{"compound": "LaScO3", "space_group": "P3m1", "method": "PW91", "unit cell volume [Å³]": 70.68, "number of atoms in the cell": 5}
{"compound": "ordered Si0.75Ge0.25", "space_group": "P-4m2", "method": "PW91", "cell volume [Å³]": 84.89, "number of atoms in the cell": 4}
{"compound": "scheelite-type BaWO4", "space_group": "I41/a", "method": "GGA-PBEsol", "cell volume V (Z = 4) [Å³]": 394.6}
{"compound": "PtAs2", "space_group": "Pa-3", "method": "r2SCAN+rVV10", "cell volume (Z = 4) [Å³]": 214.9}
{"compound": "CuAl2-type FeGe2", "method": "vdW-DF3-opt2", "unit cell volume [Å³]": 169.1, "number of formula units Z": 4}
{"compound": "GeSb2Se4", "space_group": "I-4m2", "method": "r²SCAN", "unit cell volume (14 atoms) [Å³]": 365.6}
{"compound": "MgZr4N6", "space_group": "P-1", "method": "HSE", "cell volume V [Å³]": 279.8, "number of formula units Z": 2, "volume per atom [Å³]": 12.72}
{"compound": "NaYbTe2", "space_group": "R-3m", "method": "PET-OMat-S (machine-learned potential)", "cell volume V (hexagonal axes) [Å³]": 375.7, "number of formula units Z": 3, "volume per atom [Å³]": 31.31}
{"compound": "TaH2", "space_group": "Fm-3m", "method": "DFT-LDA", "cell volume (12 atoms) [Å³]": 89.19}
{"compound": "Li2AgSn", "space_group": "F-43m", "method": "vdW-DF2", "volume of the conventional unit cell [Å³]": 313.4, "number of atoms in the cell": 16}
{"compound": "ScCd3", "space_group": "Pm-3m", "method": "r²SCAN", "cell volume V [Å³]": 85.52, "number of atoms in the cell": 4}
{"compound": "AlGeO3", "space_group": "P-31m", "method": "GGA-PBEsol", "cell volume [Å³]": 117.3, "number of formula units Z": 2}
{"compound": "Ni6Li6Zn2SnGe", "space_group": "Fmm2", "method": "GGA-PBE", "cell volume (64 atoms) [Å³]": 808.3}
{"compound": "Al2S3", "space_group": "R-3c", "method": "r²SCAN", "volume of the conventional unit cell (hexagonal axes, Z = 6) [Å³]": 517.3}
{"compound": "HgScIO6", "space_group": "P312", "method": "r2SCAN+rVV10", "unit cell volume [Å³]": 117.5, "number of formula units Z": 1, "volume per atom [Å³]": 13.05}
{"compound": "cubic CsPbF3", "space_group": "Pm-3m", "method": "r2SCAN+rVV10", "conventional cell volume (5 atoms) [Å³]": 110.7}
{"compound": "C8H3B2Br4MnO3", "space_group": "P-1", "method": "r2SCAN+rVV10", "unit-cell volume (Z = 2) [Å³]": 693.8}
{"compound": "Na2SrCeCl8", "space_group": "P2/m", "method": "r2SCAN+rVV10", "conventional cell volume [Å³]": 344.2, "number of atoms in the cell": 12}
{"compound": "Rb2Rh4SiAs3", "space_group": "Amm2", "method": "r²SCAN", "unit-cell volume [Å³]": 454.4, "number of atoms in the cell": 20}
{"compound": "MoPd4", "space_group": "R-3m", "method": "r²SCAN", "unit cell volume (hexagonal axes) [Å³]": 224.6, "number of atoms in the cell": 15, "volume per atom [Å³]": 14.97}
{"compound": "RbGeCl3", "space_group": "R3c", "method": "rev-vdW-DF2", "unit cell volume (hexagonal axes, Z = 6) [Å³]": 884.1}
{"compound": "MgIn", "space_group": "P4/mmm", "method": "GGA-PBEsol", "unit cell volume (2 atoms) [Å³]": 44.90}
{"compound": "AgLuS2", "space_group": "R-3m", "method": "GGA-PBEsol", "unit cell volume (hexagonal axes, Z = 3) [Å³]": 236.8}
{"compound": "Ba2TiNbO6", "space_group": "P4/mmm", "method": "MACE-MPA-0 (machine-learned potential)", "unit cell volume (10 atoms) [Å³]": 137.9}
{"compound": "ordered Al0.5Ga0.5As", "space_group": "P4/mmm", "method": "r2SCAN+D3(BJ)", "volume of the unit cell (4 atoms) [Å³]": 73.25}
{"compound": "Cu3PdN", "space_group": "Pm-3m", "method": "GGA-PBEsol", "unit cell volume (5 atoms) [Å³]": 55.91}
{"compound": "ordered PbS0.75Se0.25", "space_group": "Cmmm", "method": "GGA-PBE", "conventional cell volume (16 atoms) [Å³]": 445.6, "volume per atom [Å³]": 27.85}
{"compound": "BN", "space_group": "F-43m", "method": "DFT-LDA", "unit-cell volume [Å³]": 46.00, "number of formula units Z": 4}
{"compound": "CsGaI4", "space_group": "I-4", "method": "GGA-PBEsol", "volume of the unit cell [Å³]": 522.4, "number of formula units Z": 2, "volume per atom [Å³]": 43.53}
{"compound": "LuGe2O5F", "space_group": "Pnma", "method": "r²SCAN", "cell volume V [Å³]": 378.4, "number of atoms in the cell": 36}
{"compound": "baddeleyite-type NbON", "method": "r2SCAN+rVV10", "conventional cell volume (12 atoms) [Å³]": 127.8}
{"compound": "PbSi2Ge3", "space_group": "C222", "method": "PET-MAD-S 1.6 (machine-learned potential)", "unit cell volume [Å³]": 586.8, "number of formula units Z": 4}